DFT results

Calculations on Cu2Ca3O4I2 (I4/mmm) with r²SCAN+rVV10 yield a unit-cell volume of 384.8 Å³, a number of formula units Z of 2 and a volume per atom of 17.49 Å³.

Calculations on VAg2CsSe4 (Ama2) with r²SCAN+rVV10 yield a cell volume V of 930.2 Å³ and a number of atoms in the cell of 32.

With PBEsol, we obtain for NaEu4Ba (P4/mmm) a unit cell volume of 245.9 Å³ and a number of formula units Z of 1.

With r2SCAN, we obtain for Al16As7P9 (P2/m) a cell volume of 1384 Å³ and a number of formula units Z of 2.

With r²SCAN+D4, we obtain for Al3Pd2Sm (P6/mmm) a unit cell volume (6 atoms) of 105.8 Å³.

Calculations on CeLaH2Br4 (P-6m2) with r²SCAN+rVV10 yield a unit-cell volume (8 atoms) of 199.8 Å³.

With r2SCAN, we obtain for Ni2Ti2GeSi (P-4m2) a unit cell volume of 86.82 Å³ and a number of formula units Z of 1.

With EAM (force field), we obtain for PtAlMo6 (Pm-3) a unit cell volume (8 atoms) of 129.8 Å³.

Calculations on AuIrNb6 (Pm-3) with SOGGA yield a unit cell volume (Z = 1) of 134.6 Å³.

With r²SCAN+rVV10, we obtain for InScTe2 (R-3m) a unit cell volume (hexagonal axes) of 361.3 Å³ and a number of atoms in the cell of 12.

Calculations on GaAuZn2Se4 (I-42m) with r2SCAN yield a unit cell volume of 377.3 Å³ and a number of formula units Z of 2.

With HSE06, we obtain for beta-TiLi2O3 (C2/c) a cell volume (48 atoms) of 420.5 Å³.

With LDA, we obtain for MoBr3 (Pmmn) a unit cell volume of 411.0 Å³, a number of atoms in the cell of 16 and a volume per atom of 25.69 Å³.

With optB88-vdW, we obtain for Al2GaN3 (I-4m2) a cell volume (Z = 2) of 132.2 Å³ and a volume per atom of 11.02 Å³.

With HSE06, we obtain for Zn4HgCdS6 (P3m1) a cell volume V of 262.4 Å³, a number of atoms in the cell of 12 and a volume per atom of 21.87 Å³.

With PBE, we obtain for BeTe (F-43m) a unit-cell volume (Z = 4) of 182.2 Å³ and a volume per atom of 22.77 Å³.